Simulation summary

At the r2SCAN shifted to the HSE06 gap level, CsP$_{4}$H$_{7}$ in No. 1 shows a n(589 nm) at 36° from the a axis of 1.94, a RI at 589 nm (vibration direction 39° from b) of 2.05 and a RI at 589 nm (vibration direction 53° from b) of 2.15.
According to r2SCAN shifted to the HSE06 gap, YSc$_{3}$O$_{6}$ in No. 11 has a n(589 nm) at 18° from the a axis of 2.04, a principal index of refraction at λ = 589 nm with vibration direction 36° from c of 2.09 and a refractive index along the b axis at 589 nm of 2.11.
At the r2SCAN+U+rVV10 shifted to the HSE06 gap level, FeSb$_{2}$F$_{8}$ in No. 2 shows a n(589 nm) at 7° from the a axis of 1.68, a principal refractive index at 589 nm approximately along b* of 1.75 and a principal index of refraction at λ = 589 nm with vibration direction 20° from c of 1.76.
At the r2SCAN shifted to the HSE06 gap level, SrBiO$_{2}$Cl in No. 63 shows a refractive index at 589 nm for light polarized along a of 2.05, a refractive index along the b axis at 589 nm of 1.97 and a c-axis refractive index at 589 nm of 2.09.
According to r2SCAN+rVV10 shifted to the HSE06 gap, Na$_{3}$CeNp$_{2}$Se$_{6}$ in No. 12 has an index of refraction at 589 nm almost perpendicular to the ab-plane of 2.39, a n(589 nm) at 4° from the a axis of 2.84 and a refractive index along the b axis at 589 nm of 3.26.
According to r2SCAN shifted to the HSE06 gap, ordered Rb$_{0.5}$K$_{1.5}$MgGe in No. 6 has a n(589 nm) at 25° from the a axis of 2.73, a principal index of refraction at λ = 589 nm with vibration direction 39° from c of 4.22 and a refractive index along the b axis at 589 nm of 3.83.
At the r2SCAN shifted to the HSE06 gap level, K3PuO4 in Cmmm shows a refractive index at 589 nm for light polarized along a of 1.72, a refractive index along the b axis at 589 nm of 1.93 and a c-axis refractive index at 589 nm of 1.84.
According to r2SCAN+rVV10 shifted to the HSE06 gap, PaS$_{3}$ in No. 11 has a n(589 nm) at 24° from the a axis of 3.42, a refractive index along the b axis at 589 nm of 3.87 and a principal index of refraction at λ = 589 nm with vibration direction 38° from c of 5.25.
At the r2SCAN+U shifted to the HSE06 gap level, FeCmO3 in Pnma shows a refractive index at 589 nm for light polarized along a of 2.40, a refractive index along the b axis at 589 nm of 2.37 and a c-axis refractive index at 589 nm of 2.39.
According to r2SCAN shifted to the HSE06 gap, SrPdO$_{3}$ in No. 20 has a refractive index at 589 nm for light polarized along a of 2.74, a refractive index along the b axis at 589 nm of 2.81 and a c-axis refractive index at 589 nm of 3.03.
According to r2SCAN+rVV10 shifted to the HSE06 gap, SrGaBrCl$_{2}$ in No. 11 has a refractive index along the b axis at 589 nm of 1.86, a n(589 nm) at 3° from the a axis of 1.86 and an index of refraction at 589 nm almost perpendicular to the ab-plane of 1.89.
At the r2SCAN+rVV10 shifted to the HSE06 gap level, Rb2GdYTe4 in P-3m1 shows a RI at 589 nm (polarization ⊥ c) of 2.88 and a c-axis refractive index at 589 nm of 2.61.